DFT results

| crystal | space group | functional | remark | result |
|---|---|---|---|---|
| HgO | R3m | MACE-MPA-0 (machine-learned potential) | doubtful: it relaxed to a cell whose proportions differ from the given one's by over 8% | unit cell volume (hexagonal axes) 560.3 Å³; number of formula units Z 15 |
| CaTa2O6 | P-31m | GGA-PBEsol | - | unit cell volume 119.1 Å³; number of atoms in the cell 9 |